Pu-Ga compound PuGa (space group I4/mmm, tetragonal) / DFT (r2SCAN) / unit cell volume: 354.7 Å³ / number of atoms in the cell: 16 / volume per atom: 22.17 Å³
Nb-V-W compound NbVW2 (space group Cmmm, orthorhombic) / DFT (PBEsol) / unit cell volume: 123.1 Å³ / number of formula units Z: 2 / volume per atom: 15.39 Å³